{"formula": "Sr3Cu11", "sg": "#71", "xc": "r²SCAN", "energy above the hull (EAH) [meV/atom]": 40, "atomization energy per atom [eV atom⁻¹]": 3.46, "D(EF) [per eV per atom]": 0.34, "bare Sommerfeld coefficient [mJ/(mol K²)]": 11.2, "ρ [g/cc]": 6.33}
{"formula": "calcium-intercalated graphite (CaC6)", "xc": "r²SCAN", "energy above the hull (EAH) [meV/atom]": 37, "atomization energy per atom [eV atom⁻¹]": 6.89, "D(EF) [per eV per atom]": 0.20, "bare Sommerfeld coefficient [mJ/(mol K²)]": 3.29, "ρ [g/cc]": 2.57}